Calculated properties

r²SCAN run on ScPtAg in Cmcm finished: unscreened plasma energy of free electrons = 4.51 eV, least unscreened plasma energy over polarisations = 2.84 eV, lowest plasmon = 11.25 eV, plasmonic quality −ε1/ε2 at 633 nm = 0.12, sunlight absorbed by an opaque piece = 45 %, daylight through a 10 nm film = 30 %
HSE06 + SOC run on YMgAl in P-62m, holes finished: Seebeck coefficient at 300 K (doping 1e+18 per cm³) = -10 μV/K, Seebeck coefficient at 300 K (doping 1e+19 per cm³) = -10 μV/K, Seebeck coefficient at 300 K (doping 1e+20 per cm³) = -10 μV/K, Seebeck coefficient at 300 K (doping 1e+21 per cm³) = 9 μV/K
r²SCAN run on Co2Fe0.5V0.5Al in Fm-3m, random alloy finished: mixing energy = 9.1 meV/atom, interaction parameter = 0.145 eV per shared site, net spin moment = 0.87 μB/atom, density = 7.13 g/cm³, volume above Vegard's law = 0.3 %
r2SCAN+rVV10 run on CsTl2TeSe in P21/m finished: colour CIELAB (L*) = 59, colour CIELAB (a*) = 3, colour CIELAB (b*) = -3, colour CIELAB (C*) = 4
GGA-PBEsol run on LiAuGe in P63/mmc finished: logarithmic mean energy of the phonons that couple = 7.1 meV, London penetration depth without defects = 40 nm, coherence length without defects = 302 nm, spread of the superconducting gap over the Fermi surface = 82 %, product of λ and the phonons' mean square energy = 113 meV²
r2SCAN + SOC run on SrAu2SnSe4 in I222, electron transport (remark: The undoped crystal's own electrons and holes change the coefficient by 10 μV/K or more up to 10¹⁸ per cm³ at 900 K, and the second set's often at heavier doping and lower temperature too. Those values hang on the gap, and on giving electrons and holes the same relaxation time. r2SCAN usually makes a gap too narrow. HSE06 gives these bands a gap of 1.28 eV) finished: Seebeck coefficient at 900 K (doping 1e+18 per cm³) = -486 μV/K, Seebeck coefficient at 900 K (doping 1e+19 per cm³) = -465 μV/K, Seebeck coefficient at 900 K (doping 1e+20 per cm³) = -279 μV/K, Seebeck coefficient at 900 K (doping 1e+21 per cm³) = -118 μV/K
r2SCAN+rVV10 shifted to the HSE06 gap run on CdC2H3PO3·H2O in Pmn21 finished: refractive index at 589 nm (along a) = 1.64, refractive index at 589 nm (along b) = 1.71, refractive index at 589 nm (along c) = 1.78
r²SCAN run on wurtzite MgS, temperature: 300 finished: lattice thermal conductivity along c at 300 K by the Boltzmann equation in r2SCAN = 42.14 W/(m K)
r2SCAN with HSE06 band edges run on Be2Ge2As3P in C2, Al substituting for Be (AlBe), in the growth environment that most promotes this defect finished: formation energy with Fermi level in mid gap = 0.62 eV
r²SCAN run on CaCu2S2 in P-3m1 finished: formation energy = -1.12 eV/atom
r2SCAN+U run on Ba3Fe2PtO9 in P6_3mc, temperature: 300 K finished: lattice thermal conductivity (a) = 2.4 W/(m K), lattice thermal conductivity (b) = 2.4 W/(m K), lattice thermal conductivity (c) = 2.5 W/(m K)
GGA-PBEsol run on EuAgSF in P4/nmm finished: density of states within about 0.2 eV of the Fermi level = 2.646 states/eV per atom, spin polarisation near the Fermi level = 98.02 %, shear modulus (Hill average) = 30.81 GPa, Young's modulus (Hill average) = 81.13 GPa, elastic constant C11 = 123.7 GPa, elastic constant C12 = 54.12 GPa